DFT results

According to PBEsol+DMFT at 600 K, paramagnetic, cadmium chromium sulfide thiospinel has a largest instantaneous local moment along one axis by DMFT of 3.34 μB, a paramagnet's largest lasting local moment along one axis by DMFT of 3.1 μB and a gap of the paramagnet by DMFT of 1.6 eV. Experimentally, it has an optical gap of 1.6 eV (spinel, 300 K, approximate).

At the PBEsol level, B3 aluminum phosphide shows a shear modulus (Hill average) of 45.99 GPa, a Young's modulus (Hill average) of 117.3 GPa, an elastic constant C11 of 128.3 GPa, an elastic constant C12 of 66.16 GPa, an elastic constant C44 of 59.80 GPa and a Poisson's ratio (Hill average) of 0.275.